According to the Bethe-Salpeter equation (on r2SCAN's bands, from HSE06's gap), schiavinatoite (NbBO4) (gap: HSE06) has a first bright exciton energy (based on the HSE06 gap) of 3.74 eV.